Calculated properties

- YRhTiO5 (space group Pbam, #55): r2SCAN+rVV10 unit cell volume 368.6 Å³, number of atoms in the cell 32